monoclinic Sr16PoTe15O64 (P2) by r2SCAN meta-GGA => unit-cell volume (96 atoms) 1484 Å³
graphite (carbon) (P63/mmc) by revTPSS (remark: it relaxed far from the starting structure) => unit-cell volume 158.4 Å³, number of atoms in the cell 4, volume per atom 39.61 Å³
rhombohedral Ca4NiSe6 (R-3c) by SCAN+rVV10 => unit-cell volume (hexagonal axes, Z = 6) 1566 Å³
hexagonal Ba3CuMn2O9 (P63/mmc) by r2SCAN meta-GGA => unit-cell volume (30 atoms) 378.6 Å³
orthorhombic Ga3AlNP3 (Pmm2) by PET-MAD-S 1.6 (machine-learned potential) => unit-cell volume (8 atoms) 142.2 Å³
rhombohedral GaSnSbTe4 (R3m) by rVV10 => unit-cell volume (hexagonal axes) 671.0 Å³, number of formula units Z 3
orthorhombic Mg2MnPt3 (Cmmm) by r2SCAN meta-GGA => unit-cell volume (24 atoms) 366.0 Å³, volume per atom 15.25 Å³
cubic PtSi2 (Fm-3m) by r2SCAN meta-GGA => unit-cell volume 191.6 Å³, number of formula units Z 4, volume per atom 15.97 Å³
C46H44N6S2 (P-1) by r2SCAN+D3(BJ) => unit-cell volume (98 atoms) 933.3 Å³
trigonal TeAs2 (P-3m1) by r2SCAN+D4 => unit-cell volume 224.5 Å³, number of atoms in the cell 9
C24H20Si (P-421c) by HSE06+D3 => unit-cell volume (90 atoms) 875.2 Å³, volume per atom 9.724 Å³
hexagonal titanium nitride (P63/mmc) by r2SCAN+SOC => unit-cell volume (Z = 2) 39.26 Å³
orthorhombic Hg3BeSeTe3 (Pmm2) by SOGGA => unit-cell volume (8 atoms) 234.2 Å³
tetragonal Na2Hf2Bi2O (I4/mmm) by r2SCAN meta-GGA => unit-cell volume (Z = 2) 327.9 Å³
TiV2TaSi4 (Pmm2) by r2SCAN meta-GGA => unit-cell volume (Z = 1) 113.2 Å³
orthorhombic ordered CrAs0.25P0.75 (Pmm2) by r2SCAN meta-GGA => unit-cell volume 120.2 Å³, number of atoms in the cell 8
PbLaPaO2 (I4mm) by r2SCAN meta-GGA => unit-cell volume 212.9 Å³, number of formula units Z 2, volume per atom 21.29 Å³
tetragonal ordered SrS0.5Se0.5 (P4/mmm) by DFT (PBEsol) => unit-cell volume 112.8 Å³, number of atoms in the cell 4, volume per atom 28.19 Å³
monoclinic LiNbN2 (P21/m) by r2SCANh => unit-cell volume 83.60 Å³, number of formula units Z 2
TlBaHfTaO6 (F-43m) by r2SCAN meta-GGA => unit-cell volume 557.2 Å³, number of atoms in the cell 40
BaPdGe3 (I4mm) by r2SCAN+SOC => unit-cell volume 217.9 Å³, number of atoms in the cell 10
monoclinic Sr3Ge4P6 (P21/m) by r2SCAN meta-GGA => unit-cell volume 619.8 Å³, number of atoms in the cell 26, volume per atom 23.84 Å³
triclinic potassium pentafluorodistannate(II) (P-1) by r2SCAN+rVV10 => unit-cell volume (Z = 2) 289.1 Å³
tetragonal MnFe3Pd4 (P4mm) by r2SCAN meta-GGA => unit-cell volume (8 atoms) 111.9 Å³
rhombohedral Li2GeMoO6 (R-3) by DFT-LDA => unit-cell volume (hexagonal axes) 277.6 Å³, number of formula units Z 3
cubic sodium (Im-3m) by r2SCAN+D3(BJ)-ATM => unit-cell volume 72.74 Å³, number of atoms in the cell 2
monoclinic Cs2SnIClBr2 (Pm) by DFT (PBEsol) => unit-cell volume (7 atoms) 312.6 Å³
hexagonal LuAuGe (P63mc) by optB88-vdW => unit-cell volume 123.2 Å³, number of atoms in the cell 6
trigonal Ta2Ru2CN3 (P3m1) by MACE-MPA-0 (machine-learned potential) => unit-cell volume (Z = 1) 91.13 Å³, volume per atom 11.39 Å³
orthorhombic ordered PtPdGe0.5Sn0.5 (Pmmm) by SCAN => unit-cell volume 104.8 Å³, number of atoms in the cell 6
orthorhombic Zr3TiS8 (Amm2) by DFT (PBE) => unit-cell volume 484.8 Å³, number of formula units Z 2
triclinic LiV3O6 (P-1) by r2SCAN meta-GGA => unit-cell volume (Z = 2) 186.0 Å³